Formula & Space group & Case & Theory & Result \\
\hline
trigonal Cs$_3$Na$_2$LaF$_9$ & P-3m1, no. 164 & - & r²SCAN & T$_{ord}$ (mean field) 122 K; paramagnetic Curie–Weiss temperature 121 K; magnon bandwidth 486 meV \\
TiS3 & Cmcm & -0.75% biaxial strain in the (010) plane & r2SCAN+D3(BJ) & ΔE vs. the undeformed cell 1.083 meV/atom; average in-plane stress (tensile positive) -1.257 GPa \\
R-3m PtCoO2(01-12) on P-3m1 MgO2H2(0001) & - & - & r2SCAN+rVV10 & shortest nearest-neighbour distance across the interface 1.85 Å; interface dipole potential 1.12 eV \\
cubic RuAl & P2$_1$3, no. 198 & - & PBEsol & EPC constant λ 0.421; electron mean free path at 300 K 3.134 nm \\
tetragonal Sc$_5$Co$_4$Cu & P4/mmm, no. 123 & - & LDA & density of states N(E) averaged over approximately E$_F$ ± 0.2 eV 0.543 states/eV per atom \\
tetragonal MgInGaTe$_4$ & I-4, no. 82 & - & HSE06 & high-frequency dielectric constant 7.49; refr. index 2.74; linear birefringence 0.030; normal-incidence reflectance below the band gap 0.216; electronic part of the polarisability (α$_{el}$) 38.1 Å³ per formula unit \\
BeGe4O9 & Pm & - & HSE06 & calculated bandgap energy 4.18 eV \\
rhombohedral Y$_2$NiIr$_3$ & R-3m, no. 166 & - & r²SCAN & bulk elastic modulus 192 GPa \\